Calculated properties

r2SCAN run on Ti5Pd4Cu (Pmmm, no. 47) finished: G-modulus = 59.8 GPa, E-modulus = 159 GPa, transverse contraction ratio = 0.33, volumetric mass density = 7.98 g/cm3, K = 156 GPa, universal anisotropy index A^U = 1.1
r²SCAN+U run on Mn2TiO6 (P-31m) finished: G-modulus = 138 GPa, E-modulus = 348 GPa, transverse contraction ratio = 0.26, volumetric mass density = 4.92 g/cm3, K = 241 GPa, universal anisotropy index A^U = 0.22